| crystal | symmetry | method | total magnetic moment per formula unit [μB] |
|---|---|---|---|
| CdY₃O | Pm3̄m, no. 221 | DFT-PBEsol | 0.00 |